Computed values

According to r2SCAN+rVV10, HBO₂ (space group Pc) has a magnetic moment per formula unit of 0.00 μB.
According to r2SCAN, Cu₄Te₅S (space group Pmmn) has a net magnetisation of 0.00 μB per formula unit.
According to r2SCAN, MnTaN₂ (space group Cmcm) has a net magnetic moment of 0.00 μB per formula unit.
At the PBE+U level, LiVSi₂O₆ pyroxene shows a magnetic moment of 0.00 μB per formula unit.
At the r2SCAN level, CoIn₈V₇O₃₂ (space group Fmm2) (remark: the magnetic order is undecided) shows a total spin moment of 4.00 μB/formula unit.
At the r2SCAN+rVV10 level, Nb₂NiTe₄ (space group P3̄m1) shows a magnetic moment of 0.00 μB/formula unit.
At the r2SCAN level, TaGaB (space group Cmcm) shows a magnetic moment of 0.00 μB per formula unit.
At the r2SCAN level, YRu₃Ga₂ (space group P6/mmm) shows a total spin moment of 2.5 μB/formula unit.
According to HSE06, Sr3VO5 (space group P4/ncc) (remark: the magnetic order is undecided) has a magnetic moment per formula unit of 1.00 μB.
At the r2SCAN level, Ti₂TaRu₄Si (space group P4/mmm) shows a total spin moment of 0.00 μB per formula unit.
According to r2SCAN, (S4)(AsF6)2 (space group C2/m) has a total magnetic moment of 0.00 μB/formula unit.
At the HSE06 level, AcVO₃ (space group I4/mcm) shows a total spin moment per formula unit of 0.00 μB.
At the revPBE level, Cr₃Si (space group Fm3̄m) (remark: doubtful; another spin order may be lower) shows a total spin moment per formula unit of 1.87 μB.
According to PBE, LaMn3Si2 (space group Imma) has a magnetic moment of 6.03 μB/formula unit.
At the r2SCAN+U level, CrVO₃ (space group Ibca) (remark: the magnetic order is undecided) shows a net magnetic moment of 3.0 μB per formula unit.
At the r2SCAN level, W₂Ir (space group P4₂/mnm) shows a magnetic moment per formula unit of 0.00 μB.